DFT results

DFT (r2SCAN) predicts that Al1 Ru3 Sc4 (No. 123) has a color coordinate L* of 74, a redness (a*) of 1, a b* (CIELAB color) of 4 and a chroma in the CIE L*a*b* colour space of 4.

DFT (r2SCAN) gives a-Ni₂₂Ta₇₈ (remark: a learned potential made the glass; some cells are partly ordered; this method failed its lab check) a total thermal conductivity (300 K) of 5.36 W/(m·K), an electron thermal conductivity at room temperature of 4.83 W/(m·K) and a lattice thermal conductivity at room temperature of 0.53 W/(m·K).

r2SCAN+rVV10 with HSE06 band edges gives a hexagonal Na₃P(0001)/tetragonal BaTiO₃(100) junction a valence-band offset (film minus the substrate) of 2.90 eV and a conduction-band offset (film minus the substrate) of 0.770 eV.

r2SCAN+DMFT at 600 K with a fixed double counting, paramagnetic gives Zr5NiSb3 (P63/mcm) (double counting: fixed, bands: r2scan, kelvin: 600) a DMFT gap in the paramagnetic phase of 0.0 eV and an effective mass enhancement from dynamical mean-field theory of 1.03.

HSE06+D3 predicts that Nd1 Sb3 Te6 (No. 11) (remark: 4f levels left out) has a calculated direct band gap of 0.83 eV and a calculated energy gap including spin-orbit interaction of 0.50 eV.

DFT (r2SCAN) predicts that C16 Pt1 W15 (No. 42) has a ρ of 15.62 g/cc, an energy above the lowest-energy combination of other phases of 115 meV per atom, an energy of cohesion of 7.78 eV atom⁻¹ and an electronic DOS g(EF) of 0.18 per eV per atom.

DFT (r2SCAN) gives Al1 Pt4 Sc2 Si3 (No. 115) a Si 3p electron count per atom (filled states) of 3.0 and a Si 3p-band center vs. EF (occupied states) of -4.44 eV.

DFT (r2SCAN) gives Ge1 Sc2 Y1 (No. 14) a heat of formation of -0.60 eV atom⁻¹.

DFT (r2SCAN) predicts that a (1 0 0)-oriented surface of Mg1 Ni4 Y1 (No. 216) (terminated by a half-occupied layer of Y over 2 Ni) has a shift of the outer Y atoms toward the vacuum, relative to the slab midplane of -0.14 Å.

r2SCAN+rVV10 with HSE06 band edges predicts that the point defect Li_Mg in Ag1 Al1 Mg2 Te4 (No. 121) (remark: further charges may be stable) has an acceptor ionization energy (0/-) of 0.48 eV and an E_CBM - E(0/-) of 2.20 eV.

WC predicts that Ga1 Rb1 Te2 (No. 140) has a calculated smallest direct gap of 1.103 eV.

EAM (force field) gives Cu1 Pd2 Ta1 (No. 123) a C44 of 81.60 GPa, a Poisson's ratio (Hill) of 0.393, a longitudinal sound velocity vl (polycrystalline) of 3.505 km s⁻¹, an aggregate shear-wave velocity VS of 1.470 km s⁻¹ and a Debye temperature derived from elastic moduli of 199.3 K.

hybrid DFT (HSE06) gives the point defect V_N in chalcopyrite beryllium silicon nitride (remark: further charges may be stable) an E(3+/+) - E_VBM of 0.80 eV, an E_CBM - E(3+/+) of 4.07 eV, an E(+/0) - E_VBM of 4.57 eV and a donor ionization energy (+/0) of 0.30 eV.

hybrid DFT (HSE06) predicts that LiNiPtO4 (Imma) has a calculated band gap of 1.61 eV.

DFT (r2SCAN) predicts that ordered Zn₃Ga₀.₅Al₀.₅ (No. 123) has a heat of formation of 0.05 eV atom⁻¹.

AM05 gives Al1 La1 Pd2 (No. 194) a density of states within about 0.2 eV of the Fermi energy of 0.530 states/eV per atom.

hybrid DFT (HSE06) gives a (1 0 0)-oriented surface of ordered In₀.₈Al₀.₂P₀.₄Sb₀.₆ (No. 5) (19.5 Å film) a surface electron affinity χ of 3.14 eV.

r2SCAN+rVV10 predicts that C₇H₇N₃O₆ (No. 2) has an effective electron mass at 5° to the [101] direction of 4.4 m₀, an effective electron mass at 26° to the [101̄] direction of 4.9 m₀ and an effective electron mass at 8° to the b* axis of 30 m₀.

hybrid DFT (HSE06) gives V9Re4 (R-3m) a calculated band gap of 0.00 eV.

DFT (r2SCAN) predicts that rutile-type iridium oxide has an unscreened free-electron (Drude) plasma energy of 3.91 eV, a minimum unscreened ħω_p over polarizations of 3.19 eV, a lowest plasmon energy of 8.73 eV, a solar absorptance of an opaque sample of 60 %, a visible light transmittance of a 10 nm film of 79 % and a width of the photon-energy range with hyperbolic dispersion of 0.00 eV.

HSE06+BSE gives C4 Cl3 Co1 O4 Si1 (No. 146) (at 3 GPa) an energy of the lowest optically active exciton of 3.346 eV and a n at 589 nm including e–h interaction of 1.949.

r2SCAN with spin–orbit coupling gives holes in antiperovskite Yb₃PbO (remark: The undoped crystal's own electrons and holes change the coefficient by 10 μV/K or more up to 10²¹ per cm³ at 300 K, up to 10²¹ at 600 K and up to 10²¹ at 900 K, and the second set's often at heavier doping and lower temperature too. Those values, of which some even have their sign reversed, hang on the overlap, and on giving electrons and holes the same relaxation time. r2SCAN can close a real gap; The holes are so heavy that they may hop rather than move in bands, which the calculation assumes) a Seebeck coefficient at 900 K and a carrier concentration of 1e+18 cm⁻³ of -98 μV K⁻¹, a Seebeck coefficient at 900 K and a carrier concentration of 1e+19 cm⁻³ of -98 μV K⁻¹, a Seebeck coefficient at 900 K and a carrier concentration of 1e+20 cm⁻³ of -99 μV K⁻¹ and a Seebeck coefficient at 900 K and a carrier concentration of 1e+21 cm⁻³ of -102 μV K⁻¹.

DFT (r2SCAN) predicts that Ga14 Mg1 Sn1 (No. 38) has a magnesium electric field gradient (Vzz) of 0.54 ×10²¹ V/m², a ηQ(Mg) of 0.27, a Mg quadrupolar coupling magnitude of 2.59 MHz, a max. NQR freq. (Mg) of 0.767 MHz, a tin electric field gradient (Vzz) of -2.78 ×10²¹ V/m² and a ηQ(Sn) of 0.03.

DFT (r2SCAN) gives I2 Pb3 S2 (No. 12) a mean atomic volume of 35.7 Å³/atom.